DFT results

- Ge$_{2}$SeS in Pmc2$_{1}$: DFT-LDA (remark: doubtful: it relaxed to a cell whose proportions differ from the given one's by over 8%) unit cell volume 161.3 Å³, number of formula units Z 2
- MoBr3 in Pmmn: r2SCAN+U+rVV10 unit-cell volume 478.4 Å³, number of formula units Z 4, volume per atom 29.90 Å³
- Sn$_{2}$InZn$_{2}$ in I4/mmm: r2SCAN+SOC cell volume V 235.0 Å³, number of atoms in the cell 10
- AlTa in Cmmm: DFT (PBEsol) volume of the unit cell 65.84 Å³, number of atoms in the cell 4
- GeScSbS$_{4}$ in I-4m2: DFT (PBE) cell volume 310.6 Å³, number of atoms in the cell 14
- PtTaSe$_{3}$Te in Cm: r2SCAN+D3(BJ)-ATM unit-cell volume 286.6 Å³, number of formula units Z 2, volume per atom 23.89 Å³
- Sn$_{3}$NaK$_{3}$Se$_{8}$ in P4/nbm: LAK unit cell volume (30 atoms) 953.4 Å³, volume per atom 31.78 Å³
- CuKTe in P4/nmm: r2SCAN+rVV10 unit cell volume (Z = 2) 158.8 Å³
- Ti2Pb2C in P63/mmc: DFT (PBE) cell volume (10 atoms) 195.6 Å³
- PtPdSi$_{2}$ in P4mm: MACE-MPA-0 (machine-learned potential) unit-cell volume 57.02 Å³, number of formula units Z 1
- InPtLi in Fdd2: r2SCAN meta-GGA volume of the conventional unit cell (Z = 8) 386.6 Å³, volume per atom 16.11 Å³
- BiAgCs$_{2}$Br$_{6}$ in Fm-3m: TPSS cell volume V (40 atoms) 1505 Å³
- Ti$_{2}$CO in R-3m: r2SCAN meta-GGA cell volume (hexagonal axes, 12 atoms) 119.9 Å³
- NbTiCa$_{2}$O$_{6}$ in P4/mmm: SevenNet-0 (machine-learned potential) conventional cell volume 125.6 Å³, number of atoms in the cell 10
- kyawthuite (BiSbO$_{4}$): r2SCANh volume of the unit cell (Z = 4) 312.2 Å³
- CuMo in R-3m: r2SCAN meta-GGA unit cell volume (hexagonal axes) 83.54 Å³, number of atoms in the cell 6, volume per atom 13.92 Å³
- CsNbB2O6 in Pmn21: r2SCAN meta-GGA volume of the unit cell (20 atoms) 295.6 Å³
- RbSbCl$_{6}$ in C2/c: DFT (PBE) volume of the unit cell (Z = 4) 1156 Å³, volume per atom 36.11 Å³
- TaCo2Ni in Pmm2: DFT (PBE) unit cell volume 50.23 Å³, number of atoms in the cell 4
- Ga2SnSiS6 in Fdd2: r2SCAN+rVV10 conventional cell volume 3720 Å³, number of formula units Z 16
- GaCa$_{2}$Si$_{3}$ in Pmm2: DFT (PBEsol) volume of the conventional unit cell 121.1 Å³, number of atoms in the cell 6
- K$_{5}$Mo$_{3}$O$_{12}$H in P-1: r2SCAN meta-GGA unit cell volume (Z = 2) 709.8 Å³
- Sn4GeSiC2 in Pm: DFT (PBEsol) cell volume 176.9 Å³, number of atoms in the cell 8, volume per atom 22.11 Å³
- AlGaNP in P3m1: PET-OMat-S (machine-learned potential) unit cell volume (Z = 2) 125.0 Å³, volume per atom 15.62 Å³
- AgLi in R-3m: BEEF-vdW unit cell volume (hexagonal axes, Z = 3) 102.8 Å³
- InBAs$_{2}$ in P3m1: MACE-MPA-0 (machine-learned potential) unit cell volume (Z = 1) 85.96 Å³
- CaTiO3 in R3m: DFT-LDA volume of the conventional unit cell (hexagonal axes) 167.7 Å³, number of atoms in the cell 15, volume per atom 11.18 Å³
- ZnNiCo$_{2}$N in P4/mmm: DFT (PBEsol) unit cell volume 50.22 Å³, number of atoms in the cell 5, volume per atom 10.04 Å³
- PbSn$_{3}$Ir$_{4}$ in Imm2: r2SCAN meta-GGA unit cell volume 318.0 Å³, number of atoms in the cell 16, volume per atom 19.88 Å³
- In$_{3}$GaSb$_{3}$As in Pmm2: DFT-LDA unit cell volume 244.3 Å³, number of formula units Z 1
- NaCd2AlTe4 in Pmn21: r2SCAN+rVV10 cell volume V 549.4 Å³, number of atoms in the cell 16, volume per atom 34.34 Å³
- LiMg in R-3m: DFT (PBEsol) cell volume V (hexagonal axes) 125.3 Å³, number of atoms in the cell 6